First-principles data

- LiCdNbO4 [Cmcm]: r2SCAN distance to the next valence band 0.02 eV